Calculated properties

Q: What does r2SCAN give for DyMg2Cr3S8 in R-3m?
A: The G is 31 GPa and the Young's modulus (Y) is 83 GPa.

Q: What does r²SCAN+rVV10 give for Zr3TeCl7 in P3m1?
A: The effective hole mass parallel to the ab plane is 7.7 mₑ and the hole mass parallel to the c-axis is 10 mₑ.

Q: What does r²SCAN+rVV10 give for Cu(O2)F3 in P2/m?
A: The density-of-states mass md* for holes is 22 mₑ, the Nv at room temperature is 2.5e+21 per cm³ and the VB1–VB2 splitting in the spin channel of the VBM is 0.00 eV.

Q: What does r2SCAN give for KLi2I3 in P-4m2?
A: The r2SCAN band gap without spin-orbit coupling is 4.53 eV.